Calculated properties

Formula & Method & Magnetic moment per atom [μB per atom] \\
\hline
olivine-type Mn$_{2}$SiSe$_{4}$ & r2SCAN & 0.00 \\